Calculations on triiron aluminide (No. 225) (under biaxial strain of +2% in the (001) plane, other dimensions fixed) with DFT-PBEsol yield a theoretical band gap of 0.00 eV. In experiments on unstrained Fe3Al (Fm-3m), the band gap is 0 eV (metallic, no gap).